{"compound": "BiNbO4", "space_group": "C2/c", "method": "DFT-r2SCAN", "cell volume [Å³]": 316.1, "number of atoms in the cell": 24}
{"compound": "CeIr4B4", "space_group": "P42/n", "method": "DFT-PBE", "unit-cell volume (18 atoms) [Å³]": 235.3}
{"compound": "Y5Sn3", "space_group": "P63/mcm", "method": "vdW-DF-cx", "unit cell volume (Z = 2) [Å³]": 442.2}
{"compound": "TiPdSi", "space_group": "Pnma", "method": "DFT-r2SCAN", "volume of the conventional unit cell (Z = 4) [Å³]": 176.4, "volume per atom [Å³]": 14.70}
{"compound": "BaYTeSeH", "space_group": "Pmmm", "method": "DFT-r2SCAN", "unit cell volume (5 atoms) [Å³]": 145.7, "volume per atom [Å³]": 29.14}
{"compound": "RbK3Pd2C4", "space_group": "Pm", "method": "r2SCAN+rVV10", "conventional cell volume [Å³]": 239.9, "number of formula units Z": 1}
{"compound": "AlSbO3", "space_group": "R3m", "method": "DFT-r2SCAN", "volume of the unit cell (hexagonal axes, Z = 3) [Å³]": 170.9}
{"compound": "G-phase Zr6Co16Si7", "method": "DFT-r2SCAN", "unit cell volume (Z = 4) [Å³]": 1472}
{"compound": "orthorhombic perovskite BaTiO3", "method": "SevenNet-l3i5+D3(BJ) (machine-learned potential)", "unit cell volume [Å³]": 131.3, "number of atoms in the cell": 10, "volume per atom [Å³]": 13.13}
{"compound": "AuPd2In3", "space_group": "P4/mmm", "method": "DFT-HSE06", "unit cell volume (Z = 1) [Å³]": 109.3, "volume per atom [Å³]": 18.22}
{"compound": "PbTi2SnO6", "space_group": "Amm2", "method": "DFT-PBEsol", "conventional cell volume (20 atoms) [Å³]": 260.4}
{"compound": "C14H8S2", "space_group": "P21/c", "method": "r2SCAN+D3(BJ)", "unit cell volume [Å³]": 517.4, "number of formula units Z": 2}
{"compound": "CuInW2O8", "space_group": "C2/c", "method": "CHGNet 0.3.0 (machine-learned potential)", "unit cell volume [Å³]": 591.9, "number of atoms in the cell": 48}
{"compound": "NiP2", "space_group": "Pnnm", "method": "DFT-r2SCAN", "cell volume (Z = 2) [Å³]": 82.32, "volume per atom [Å³]": 13.72}
{"compound": "Ir2Pd4Ge", "space_group": "P4/mmm", "method": "DFT-r2SCAN", "cell volume [Å³]": 107.6, "number of formula units Z": 1}
{"compound": "Cd4HgS4Se", "space_group": "Imm2", "method": "DFT-PBEsol", "conventional cell volume (20 atoms) [Å³]": 509.7}